Simulation summary

Compound; Symmetry; Method; Result
B2 cerium phosphide; -; r2SCAN; "average Bader volume of Ce 20.0 Å3; average Bader volume of P 24.6 Å3"
orthorhombic intermetallic Ti5Ru6Ga; Immm; r2SCAN; "average Bader volume of Ti 9.0 Å3; average Bader volume of Ru 18.9 Å3; average Bader volume of Ga 12.3 Å3"
tetragonal AgGaAl4S8 (silver gallium aluminum sulfide); P-42m; r2SCAN; "average Bader volume of Ag 22.8 Å3; average Bader volume of Ga 12.4 Å3; average Bader volume of Al 5.3 Å3; average Bader volume of S 30.9 Å3"
tetragonal Pd9AuSb2 (palladium gold antimonide); P4/mmm; r2SCAN; "average Bader volume of Pd 15.6 Å3; average Bader volume of Au 17.8 Å3; average Bader volume of Sb 16.8 Å3"
TaFe2Al5; I4/mmm; r2SCAN; "average Bader volume of Ta 23.9 Å3; average Bader volume of Fe 18.2 Å3; average Bader volume of Al 10.4 Å3"
rhombohedral HfO12Te3Tl2; R-3m; r2SCAN; "average Bader volume of Tl 32.3 Å3; average Bader volume of Hf 9.8 Å3; average Bader volume of Te 8.3 Å3; average Bader volume of O 14.3 Å3"
Ir2Te2BrCl; Pmm2; r2SCAN+rVV10; "average Bader volume of Ir 19.2 Å3; average Bader volume of Te 24.9 Å3; average Bader volume of Br 31.2 Å3; average Bader volume of Cl 27.1 Å3"
rhombohedral N2PSr6; R-3; r2SCAN+rVV10; "average Bader volume of Sr 27.2 Å3; average Bader volume of P 56.7 Å3; average Bader volume of N 24.5 Å3"
triclinic C12H36Br8N6O2Pd3; P-1; r2SCAN+rVV10; "average Bader volume of N 11.6 Å3; average Bader volume of H 4.5 Å3; average Bader volume of Pd 20.6 Å3; average Bader volume of C 7.3 Å3; average Bader volume of O 17.2 Å3; average Bader volume of Br 36.3 Å3"
Zr2Fe7; C2/m; r2SCAN; "average Bader volume of Zr 14.0 Å3; average Bader volume of Fe 14.0 Å3"
Ba2Rh3PdSb4; P-4m2; r2SCAN; "average Bader volume of Ba 25.0 Å3; average Bader volume of Rh 22.1 Å3; average Bader volume of Pd 21.2 Å3; average Bader volume of Sb 24.4 Å3"
tetragonal intermetallic Zr4MoPd3; P4/mmm; r2SCAN; "average Bader volume of Zr 14.7 Å3; average Bader volume of Mo 21.8 Å3; average Bader volume of Pd 22.7 Å3"
tetragonal intermetallic Sc2FeRh9; P4/mmm; r2SCAN; "average Bader volume of Sc 9.2 Å3; average Bader volume of Fe 9.9 Å3; average Bader volume of Rh 16.0 Å3"
orthorhombic intermetallic Y2In3Sn3; Pmmm; r2SCAN; "average Bader volume of Y 17.2 Å3; average Bader volume of In 26.4 Å3; average Bader volume of Sn 29.5 Å3"
monoclinic ScTiS3 (scandium titanium sulfide); C2/m; r2SCAN; "average Bader volume of Sc 9.9 Å3; average Bader volume of Ti 9.5 Å3; average Bader volume of S 26.1 Å3"
orthorhombic Ca6Zn5Si (calcium zinc silicide); Cmmm; r2SCAN; "average Bader volume of Ca 15.1 Å3; average Bader volume of Zn 32.0 Å3; average Bader volume of Si 38.3 Å3"
CrSnSbO6; P-31c; r2SCAN+U; "average Bader volume of Cr 7.5 Å3; average Bader volume of Sn 10.1 Å3; average Bader volume of Sb 8.8 Å3; average Bader volume of O 12.2 Å3"
hexagonal As3Ca5O14; P63/m; r2SCAN; "average Bader volume of Ca 12.1 Å3; average Bader volume of As 7.7 Å3; average Bader volume of O 14.7 Å3"
orthorhombic Ti2InB2 (titanium indium boride); Cmmm; r2SCAN; "average Bader volume of Ti 9.9 Å3; average Bader volume of In 22.6 Å3; average Bader volume of B 10.3 Å3"